Calculated properties

formula; space group; case; functional; remark; result
Cu3NiO6; P2_1/c; -; r2SCAN+U; -; "density 5.84 g/cm³; energy above competing phases 93 meV/atom"
Ti2CuGe; P4/mmm; (001) plane strained biaxially by +1%, remaining dimensions unchanged; optPBE-vdW; doubtful: differences from other cells or methods may come from unequal k-meshes, smearings or other settings; lowest optical phonon at the zone centre (negative if imaginary) 106.2 cm⁻¹